DFT results

Calculations on cadmium on the yttrium site in CsYCdSe<sub>3</sub> in Cmcm, #63 with HSE (remark: further charges may be stable) yield a transition level above valence band (+1/-1) of 0.61 eV and a transition level below conduction band (+1/-1) of 2.53 eV.
Calculations on MnCo<sub>3</sub>Si<sub>4</sub> in R3, #146 with r²SCAN yield a shear modulus of 140 GPa, a Young's modulus of 349 GPa, a Poisson ratio of 0.25, a density of 6.61 g/cm³, a hydrostatic bulk modulus of 229 GPa and a universal anisotropy index of 0.03.
With r²SCAN, we obtain for LaW<sub>2</sub>Ge<sub>2</sub>C in P4/mmm, #123 a unscreened plasma energy of free electrons of 3.82 eV, a least unscreened plasma energy over polarisations of 3.09 eV, a lowest plasmon of 17.43 eV, a sunlight absorbed by an opaque piece of 48 %, a daylight through a 10 nm film of 21 % and a width of hyperbolic range of 0.00 eV.
Calculations on CaLaPTe in R3m with r2SCAN and r2SCAN+rVV10 (remark: signs depend on the cell's orientation) yield an electrons' part of the Pockels coefficient (r51) of 0.12 pm/V, an electrons' part of the Pockels coefficient (r13) of 0.11 pm/V, an electrons' part of the Pockels coefficient (r22) of 0.27 pm/V and an electrons' part of the Pockels coefficient (r33) of 1.49 pm/V.
With strained cells' levels (r2SCAN, without spin-orbit coupling), we obtain for Na2InAlSn4 in P21 (temperature: 900, bands: hse06, carriers: electrons, doping: 19) an electrons' deformation potential of 0.8 eV.
Calculations on La<sub>4</sub>Ge<sub>3</sub>Si in Pmm2, #25 with r²SCAN yield a formation energy of -0.90 eV per atom.
With HSE, we obtain for Ba<sub>3</sub>Mg<sub>3</sub>Sb<sub>2</sub>AsH<sub>3</sub> in R3, #146 a lowest optical phonon at the zone centre (negative if imaginary) of 66.56 cm⁻¹.
With r²SCAN, we obtain for Zn<sub>2</sub>InGa<sub>3</sub> in C2/m, #12 a mean Bader charge (Zn) of -0.16 e, a mean Bader charge (In) of 0.29 e and a mean Bader charge (Ga) of 0.01 e.
When unstrained AgGaS2 (phase not stated) is measured, the band gap is 2.7 eV (direct). Calculations on AgGaS<sub>2</sub> in R-3m, #166 (at the lattice parameters of AgInS<sub>2</sub>) with HISS+SOC yield a theoretical band gap of 1.07 eV.
Calculations on Fe<sub>4</sub>Ni<sub>5</sub>Rh<sub>4</sub> in I4/m, #87 with r²SCAN yield a volume of 12.2 Å³ per atom.
With HSE, we obtain for W4NiGaC2 in P-6m2 a volume of 12.8 Å³ per atom.
Calculations on SnNTe in P2<sub>1</sub>/c, #14 with r2SCAN+SOC yield a valence spin splitting of 0.00 meV, a valence spin splitting coefficient α of 0.00 eV Å, a conduction spin splitting of 0.00 meV and a conduction spin splitting coefficient α of 0.00 eV Å.
With r²SCAN, we obtain for MgHf<sub>2</sub>ZrIr<sub>4</sub> in R-3m, #166 a states at the Fermi level of 0.67 per eV per atom.
With r2SCAN+SOC, we obtain for SrPtO3 in Cmcm (remark: The undoped crystal's own electrons and holes change the coefficient by 10 μV/K or more up to 10¹⁸ per cm³ at 900 K, and the second set's often at heavier doping and lower temperature too. Those values hang on the gap, and on giving electrons and holes the same relaxation time. r2SCAN usually makes a gap too narrow. HSE06 gives these bands a gap of 2.86 eV) a undoped conductivity over relaxation time (900 K) of 0.0041 ×10¹⁸ per Ω m s.
With GGA-PBEsol, we obtain for CaCd in Pnma, #62 (at the lattice parameters of CaZn) a density of states within about 0.2 eV of the Fermi level of 0.771 states/eV per atom.
Calculations on Ta<sub>2</sub>W<sub>2</sub>Mo in I4mm, #107 with DFT-LDA yield a volume of 16.0 Å³ per atom.